Computed values

r²SCAN+rVV10 shifted to the HSE06 gap run on TeO3 (space group C2/m) finished: refractive index in the long-wavelength limit = 1.88, clamped-ion dielectric permittivity ε(∞) = 3.53, optical constant n at 589 nm = 1.91, zero-frequency electronic birefringence Δn(0) = 0.093, birefringence at 589 nm = 0.095, Abbe's number = 35
r²SCAN+rVV10 shifted to the HSE06 gap run on lithium barium yttrium chloride LiBaYCl₆ (space group P3̄1c) finished: refractive index in the long-wavelength limit = 1.69, clamped-ion dielectric permittivity ε(∞) = 2.86, optical constant n at 589 nm = 1.71, zero-frequency electronic birefringence Δn(0) = 0.003, birefringence at 589 nm = 0.003, Abbe's number = 43